When SiC (2H, P63mc) at ambient pressure is measured, the band gap is 3.2 eV. At the HSE03 level, 2H-SiC (at 3 GPa) shows a calculated band gap of 2.95 eV.

At the optB86b-vdW level, InTeCl (space group Pmmn) shows a volume of 30.4 Å³ per atom.

According to DFT (PBE), AlGaN2 (space group Cm) (-1% biaxial strain in the (010) plane) has a hole mass (harmonic mean over directions) of 0.539 m_e, an energy relative to the unstrained cell of 2.741 meV/atom and a mean in-plane stress, positive in tension of -3.838 GPa.

According to r2SCAN meta-GGA, BeNaP (space group P4/nmm) has a volume of 15.7 Å³ per atom.